Calculated properties

| Compound | Symmetry | System | Theory | Result |
|---|---|---|---|---|
| Ti6Cr6Ge3SiSb2 | #174 | double counting: fixed, bands: pbesol, kelvin: 600 | PBEsol+DMFT at 600 K with a fixed double counting | magnetic-ion contribution to the states at the poorer edge of the DMFT gap (0 if there is no gap or a wide band sets it) 0.00 % |
| Fe3Rh4In | #229 | double counting: fixed, bands: pbesol, kelvin: 600 | PBEsol+DMFT at 600 K with a fixed double counting | magnetic-ion contribution to the states at the poorer edge of the DMFT gap (0 if there is no gap or a wide band sets it) 0.00 % |
| Nb2Fe | #136 | double counting: fixed, bands: r2scan, kelvin: 600 | r2SCAN+DMFT at 600 K with a fixed double counting | magnetic-ion contribution to the states at the poorer edge of the DMFT gap (0 if there is no gap or a wide band sets it) 0.00 % |
| Sr3Fe2B4C4AsP | #41 | u: 6.6, double counting: fixed, bands: pbesol, kelvin: 600 | PBEsol+DMFT at 600 K with U = 6.6 eV and a fixed double counting | magnetic-ion contribution to the states at the poorer edge of the DMFT gap (0 if there is no gap or a wide band sets it) 0.00 % |
| Ta6Co7 | #166 | double counting: fixed, bands: pbesol, kelvin: 600 | PBEsol+DMFT at 600 K with a fixed double counting | magnetic-ion contribution to the states at the poorer edge of the DMFT gap (0 if there is no gap or a wide band sets it) 0.00 % |
| Mn2Ir | Cmcm | - | PBEsol+DMFT at 600 K with a fixed double counting | magnetic-ion contribution to the states at the poorer edge of the DMFT gap (0 if there is no gap or a wide band sets it) 0.00 % |
| Ta2TcO7 | #119 | u: 3.0, j: 0.4, double counting: following, bands: r2scan, kelvin: 600 | r2SCAN+DMFT at 600 K with U = 3 eV and J = 0.4 eV | magnetic-ion contribution to the states at the poorer edge of the DMFT gap (0 if there is no gap or a wide band sets it) 0.00 % |
| Co4PdZn5 | #4 | double counting: fixed, bands: r2scan, kelvin: 600 | r2SCAN+DMFT at 600 K with a fixed double counting | magnetic-ion contribution to the states at the poorer edge of the DMFT gap (0 if there is no gap or a wide band sets it) 0.00 % |
| Fe5CoAl6 | #10 | - | r2SCAN+DMFT at 600 K with a fixed double counting | magnetic-ion contribution to the states at the poorer edge of the DMFT gap (0 if there is no gap or a wide band sets it) 0.00 % |
| Ta2Mn3Ru | #194 | j: 0.95, double counting: fixed, bands: pbesol, kelvin: 600 | PBEsol+DMFT at 600 K with J = 0.95 eV and a fixed double counting | magnetic-ion contribution to the states at the poorer edge of the DMFT gap (0 if there is no gap or a wide band sets it) 0.00 % |
| La9Cr2Ti4N18 | C2/m | double counting: fixed, bands: r2scan, kelvin: 600 | r2SCAN+DMFT at 600 K with a fixed double counting | magnetic-ion contribution to the states at the poorer edge of the DMFT gap (0 if there is no gap or a wide band sets it) 0.00 % |
| alpha-V2O5 | #59 | - | PBEsol+DMFT at 600 K | magnetic-ion contribution to the states at the poorer edge of the DMFT gap (0 if there is no gap or a wide band sets it) 0.00 % |
| MoMn2GeC | #63 | double counting: fixed, bands: r2scan, kelvin: 600 | r2SCAN+DMFT at 600 K with a fixed double counting | magnetic-ion contribution to the states at the poorer edge of the DMFT gap (0 if there is no gap or a wide band sets it) 0.00 % |
| TiCr2Al | Fm-3m | double counting: fixed, bands: pbesol, kelvin: 600 | PBEsol+DMFT at 600 K with a fixed double counting | magnetic-ion contribution to the states at the poorer edge of the DMFT gap (0 if there is no gap or a wide band sets it) 0.00 % |
| CaBe2Ge2-type BaPt2As2 | - | double counting: fixed, bands: r2scan, kelvin: 600 | r2SCAN+DMFT at 600 K with a fixed double counting | magnetic-ion contribution to the states at the poorer edge of the DMFT gap (0 if there is no gap or a wide band sets it) 0.00 % |
| MnFe2Sn3 | Cmmm | - | r2SCAN+DMFT at 600 K with a fixed double counting | magnetic-ion contribution to the states at the poorer edge of the DMFT gap (0 if there is no gap or a wide band sets it) 0.00 % |
| TiMo6Mn | #166 | double counting: fixed, kelvin: 600 | PBEsol+DMFT at 600 K with a fixed double counting | magnetic-ion contribution to the states at the poorer edge of the DMFT gap (0 if there is no gap or a wide band sets it) 0.00 % |
| Fe3Al | #225 | j: 1.0, double counting: fixed, bands: pbesol, kelvin: 600 | PBEsol+DMFT at 600 K with J = 1 eV and a fixed double counting | magnetic-ion contribution to the states at the poorer edge of the DMFT gap (0 if there is no gap or a wide band sets it) 0.00 % |
| Mn5CuGa4 | P4/mmm | double counting: fixed, bands: pbesol, kelvin: 600 | PBEsol+DMFT at 600 K with a fixed double counting | magnetic-ion contribution to the states at the poorer edge of the DMFT gap (0 if there is no gap or a wide band sets it) 0.00 %; average long-lived magnetic moment of the Mn atoms from DMFT 3.11 Bohr magnetons |
| Fe5Pt2 | R-3m | double counting: fixed, bands: r2scan, kelvin: 600 | r2SCAN+DMFT at 600 K with a fixed double counting | magnetic-ion contribution to the states at the poorer edge of the DMFT gap (0 if there is no gap or a wide band sets it) 0.00 %; average long-lived magnetic moment of the Fe atoms from DMFT 2.38 Bohr magnetons |
| FeNbTe2 | P21/c | - | r2SCAN+DMFT at 600 K with a fixed double counting | magnetic-ion contribution to the states at the poorer edge of the DMFT gap (0 if there is no gap or a wide band sets it) 0.00 % |
| Zr3NbC4 | #166 | - | r2SCAN+DMFT at 600 K with a fixed double counting | magnetic-ion contribution to the states at the poorer edge of the DMFT gap (0 if there is no gap or a wide band sets it) 0.00 % |
| Sc2V2C3 | #123 | double counting: fixed, bands: r2scan, kelvin: 600 | r2SCAN+DMFT at 600 K with a fixed double counting | magnetic-ion contribution to the states at the poorer edge of the DMFT gap (0 if there is no gap or a wide band sets it) 0.00 % |
| Heusler Co2MnSi | #225 | double counting: fixed, kelvin: 1200 | PBEsol+DMFT at 1200 K with a fixed double counting | magnetic-ion contribution to the states at the poorer edge of the DMFT gap (0 if there is no gap or a wide band sets it) 0.00 % |
| CrB-type MnB | - | double counting: fixed, bands: r2scan, kelvin: 600 | r2SCAN+DMFT at 600 K with a fixed double counting | magnetic-ion contribution to the states at the poorer edge of the DMFT gap (0 if there is no gap or a wide band sets it) 0.00 % |
| BaCoN | #62 | - | r2SCAN+DMFT at 600 K | magnetic-ion contribution to the states at the poorer edge of the DMFT gap (0 if there is no gap or a wide band sets it) 0.00 % |
| Co2BeZn | #187 | double counting: fixed, bands: pbesol, kelvin: 600 | PBEsol+DMFT at 600 K with a fixed double counting | magnetic-ion contribution to the states at the poorer edge of the DMFT gap (0 if there is no gap or a wide band sets it) 0.00 % |
| Fe5Ni7 | #123 | double counting: fixed, bands: pbesol, kelvin: 600 | PBEsol+DMFT at 600 K with a fixed double counting | magnetic-ion contribution to the states at the poorer edge of the DMFT gap (0 if there is no gap or a wide band sets it) 0.00 % |
| Ni2ScSbO6 | R3 | double counting: following, bands: r2scan, kelvin: 600 | r2SCAN+DMFT at 600 K with no U on the anions | magnetic-ion contribution to the states at the poorer edge of the DMFT gap (0 if there is no gap or a wide band sets it) 0.00 % |
| MnSi2B2O8 | #150 | double counting: following, bands: pbesol, kelvin: 600 | PBEsol+DMFT at 600 K | magnetic-ion contribution to the states at the poorer edge of the DMFT gap (0 if there is no gap or a wide band sets it) 76 % |